[GGA-PBEsol] WMo4C5 (Amm2): unit-cell volume = 203.7 Å³, number of formula units Z = 2
[r²SCAN] LiPd2Sn (#225): unit-cell volume (Z = 4) = 249.4 Å³
[PET-MAD-S 1.6 (machine-learned potential)] MgPtTe (#216): unit-cell volume = 259.1 Å³, number of formula units Z = 4
[HSE] Sr2ZnO2Br2 (#12): unit-cell volume (14 atoms) = 311.1 Å³
[EAM (force field)] PtAu (R-3m): unit-cell volume (hexagonal axes, Z = 3) = 95.73 Å³
[HSE] K2Li4BiSb (#25): unit-cell volume (8 atoms) = 226.3 Å³
[r²SCAN] RuPtCu2Al8 (#21): unit-cell volume = 362.3 Å³, number of formula units Z = 2, volume per atom = 15.09 Å³
[GGA-PBEsol] Ga2AsP (Cm): unit-cell volume = 511.2 Å³, number of formula units Z = 6, volume per atom = 21.30 Å³
[GGA-PBE] cubic strontium zirconium trioxide: unit-cell volume (5 atoms) = 72.65 Å³
[r²SCAN+rVV10] α-aluminium trifluoride (#167): unit-cell volume (hexagonal axes) = 249.6 Å³, number of atoms in the cell = 24
[rev-vdW-DF2] AgSbGa2S5 (#156): unit-cell volume (Z = 1) = 198.3 Å³, volume per atom = 22.03 Å³
[rev-vdW-DF2] BaIBr (barium bromide iodide) (#62): unit-cell volume = 456.8 Å³, number of atoms in the cell = 12